At the r²SCAN+rVV10 level, a-Ge$_{44}$As$_{26}$Te$_{10}$Se$_{20}$ (at.%) (remark: a learned potential made the glass) shows a mass density of 5.01 g/cm3.

According to r2SCAN, a random alloy of Ni0.254Pd0.746 (Fm-3m) has a mean atomic volume of 14 Å^3/atom.

According to PBE0, chalcopyrite CuAlS$_{2}$ has a stiffness matrix element C33 of 116 GPa, a stiffness matrix element C44 of 50.5 GPa and a stiffness matrix element C66 of 49.6 GPa.

At the r2SCAN level, TlYIn$_{2}$O$_{6}$ (R3, #146) shows a conduction-band effective mass parallel to the ab plane of 0.26 m₀ and a conduction-band effective mass along c of 0.30 m₀.

According to r2SCAN, Au$_{2}$GeTe$_{3}$ (Imm2, #44) has a mean atomic volume of 30 Å^3/atom.

According to r2SCAN, Ba$_{2}$TeF$_{2}$ (I4/mmm, #139) has a computed band-gap energy of 2.7 eV.

At the PBEsol level, Mg$_{4}$P$_{2}$O (I4/mmm, #139) shows a lowest optical phonon frequency at Γ (imaginary shown as negative) of 123.6 cm⁻¹, a relative permittivity ε$_{r}$ (electronic contribution, averaged over directions) of 8.452 and a long-wavelength index of refraction (isotropic average) of 2.907.

According to r²SCAN+rVV10, C$_{12}$H$_{18}$Cu$_{4}$I$_{4}$N$_{4}$ (P-1, #2) has a bulk elastic modulus of 20 GPa.